First-principles data

ordered Hf1.5Zr0.5BiP(11-20) surface (P3m1), 9.5 Å thick by r²SCAN → work function 4.1 eV
SnVS2Se2 (P-3m1), +2% (0001) biaxial strain by OFR2 → D(E) averaged from about 0.2 eV below to about 0.2 eV above EF 0.428 states/eV per atom, spin polarization near the Fermi level 76.99 %, largest atomic spin magnetic moment 1.377 μ_B
Na2S2O7 (sodium pyrosulfate) (P-1), holes in the valence band by r²SCAN with spin–orbit coupling (remark: The holes are so heavy that they may hop rather than move in bands, which the calculation assumes) → Seebeck coefficient α for a doping density of 1e+18/cm³ at 300 K 722 uV/K, Seebeck coefficient α for a doping density of 1e+19/cm³ at 300 K 524 uV/K, Seebeck coefficient α for a doping density of 1e+20/cm³ at 300 K 326 uV/K, Seebeck coefficient α for a doping density of 1e+21/cm³ at 300 K 132 uV/K
Li6Ge2O7 (P21/c) by r²SCAN → ΔE_hull 6 meV atom⁻¹, cohesive energy 4.61 eV/atom, theoretical density 3.31 g/cm^3